Computed values

Compound; Symmetry; Functional; Remark; Mixing energy relative to In5P4Sb and Al5P4Sb in the I-4 structure [meV/atom]
ordered Al0.2In0.8P0.8Sb0.2; P1, no. 1; SCAN; doubtful: it includes the strain energy of another functional's geometry; 2.133